DFT results

With HSE06+BSE, we obtain for PtSeSO8 in Cm (-0.8% biaxial strain in the (010) plane) a lowest dipole-allowed exciton energy of 2.856 eV.

With HSE06+BSE, we obtain for RbPbIrH6 in P3m1 (on the lattice of KPbIrH6) a lowest dipole-allowed exciton energy of 2.672 eV and a 589 nm refractive index with excitonic contributions included of 2.655.

Calculations on PtZnC4N4 in P42/mcm (at 3 GPa) with HSE06+BSE yield a lowest dipole-allowed exciton energy of 3.488 eV and a 589 nm refractive index with excitonic contributions included of 1.895.

Calculations on C4H16Cl6N2Pt in Immm with G0W0+BSE yield a lowest dipole-allowed exciton energy of 4.086 eV.